formula & symmetry & system & theory & volume [A^3/atom] \\
\hline
Zn$_6$SnSSe$_6$ & R3m, no. 160 & - & r²SCAN+rVV10 & 24.2 \\
Mg$_3$Au$_4$Al$_2$ & C2/m, no. 12 & - & r2SCAN meta-GGA & 18.0 \\
β-Mn$_3$Al$_9$Si & - & - & r2SCAN meta-GGA & 14.3 \\
ordered Cs$_{0.5}$Li$_{0.5}$CuBr$_2$ & I222, no. 23 & uniaxially strained by -1% along [100] & DFT (PBEsol) & 30.8 \\